Calculated properties

With r2SCAN+rVV10, we obtain for ZrI5 in P-1 a cell volume V of 515.9 Å³, a number of atoms in the cell of 12 and a volume per atom of 42.99 Å³.

Calculations on RuW in P-6m2 with PBEsol yield a cell volume V of 29.06 Å³, a number of formula units Z of 1 and a volume per atom of 14.53 Å³.

With PET-MAD-S 1.6 (machine-learned potential), we obtain for ordered In0.5Ga0.5N in P-4m2 a cell volume V (8 atoms) of 106.9 Å³.

Calculations on spinel cadmium indium oxide with r2SCANh yield a cell volume V of 771.7 Å³, a number of formula units Z of 8 and a volume per atom of 13.78 Å³.

With PBEsol, we obtain for InBiBa2S5 in Cmc2_1 a cell volume V (36 atoms) of 958.9 Å³ and a volume per atom of 26.64 Å³.

Calculations on BiO2 in F-43m with r2SCAN yield a cell volume V of 1380 Å³, a number of atoms in the cell of 96 and a volume per atom of 14.37 Å³.

Calculations on cobalt(II) aluminate spinel with MACE-MPA-0 (machine-learned potential) (remark: not the ground state) yield a cell volume V (Z = 8) of 550.3 Å³ and a volume per atom of 9.828 Å³.

Calculations on ZrHf3Al2C2 in P3m1 with r2SCAN yield a cell volume V of 134.0 Å³ and a number of formula units Z of 1.

Calculations on ThLi2K2S4 in C2/m with PBEsol yield a cell volume V (Z = 2) of 424.9 Å³.

Calculations on InZnAg6 in P4/mmm with PET-OMAD-S (machine-learned potential) yield a cell volume V of 134.5 Å³, a number of atoms in the cell of 8 and a volume per atom of 16.81 Å³.

Calculations on TlCu3S2 in C2/m with r2SCAN yield a cell volume V (24 atoms) of 431.8 Å³ and a volume per atom of 17.99 Å³.

Calculations on Be6Zn6CuTlS14 in R3 with r2SCANh yield a cell volume V (hexagonal axes, Z = 3) of 1479 Å³.

Calculations on Nb3GeO8 in P4/mmm with PBE yield a cell volume V of 128.1 Å³, a number of formula units Z of 1 and a volume per atom of 10.68 Å³.

With r2SCAN+D3(BJ), we obtain for BiSnCo in R-3m a cell volume V (hexagonal axes) of 386.8 Å³, a number of atoms in the cell of 18 and a volume per atom of 21.49 Å³.

With r2SCAN, we obtain for RuV2Si in Ama2 a cell volume V (Z = 4) of 203.8 Å³.

With PBEsol, we obtain for Zn4CuRuLa2 in Amm2 a cell volume V (Z = 2) of 298.5 Å³.

Calculations on Ba3Bi2TeO9 in P-3c1 with HSEsol yield a cell volume V (Z = 2) of 478.8 Å³ and a volume per atom of 15.96 Å³.

With PBEsol, we obtain for GaCsSe2 in C2/c a cell volume V (16 atoms) of 532.3 Å³.

Calculations on AlCu3Co in I4mm with SevenNet-l3i5 (machine-learned potential) (remark: doubtful: it relaxed to a cell whose proportions differ from the given one's by over 8%) yield a cell volume V (10 atoms) of 122.5 Å³ and a volume per atom of 12.25 Å³.

With OFR2, we obtain for Ga2ZnAgLa in I-4m2 a cell volume V (10 atoms) of 197.0 Å³.

With HISS, we obtain for WTaC2 in Imm2 a cell volume V of 171.5 Å³, a number of formula units Z of 4 and a volume per atom of 10.72 Å³.

With r2SCAN, we obtain for Ti2ZnBaN4 in P6_122 a cell volume V of 804.5 Å³ and a number of formula units Z of 6.

Calculations on Ga9Tl3O2S13 in P-6 with r2SCAN yield a cell volume V (Z = 1) of 599.4 Å³ and a volume per atom of 22.20 Å³.

With r2SCAN, we obtain for Ca3Fe3N5 in P-1 a cell volume V (Z = 2) of 292.2 Å³.

Calculations on Ga2K2IBr5 in P1 with PBEsol yield a cell volume V of 327.4 Å³ and a number of formula units Z of 1.

With r2SCAN+rVV10, we obtain for yavapaiite-type BaSnP2O8 a cell volume V (24 atoms) of 333.6 Å³ and a volume per atom of 13.90 Å³.

Calculations on ordered Ga0.25Al0.75N in P-43m with MS2 yield a cell volume V of 84.57 Å³, a number of atoms in the cell of 8 and a volume per atom of 10.57 Å³.

Calculations on NiSi2O5 in Pbcn with r2SCAN+U yield a cell volume V of 704.0 Å³ and a number of atoms in the cell of 64.

Calculations on lutetium orthotantalate in P-4m2 with PBEsol yield a cell volume V (Z = 1) of 65.67 Å³.

Calculations on ZrLuGe4 in Amm2 with r2SCAN yield a cell volume V (Z = 2) of 228.7 Å³.

With r2SCAN+rVV10, we obtain for Pt2PdS6 in P3m1 a cell volume V of 170.8 Å³, a number of formula units Z of 1 and a volume per atom of 18.98 Å³.

Calculations on NpCaSr2O6 in P2_1/c with r2SCAN yield a cell volume V (Z = 2) of 301.2 Å³.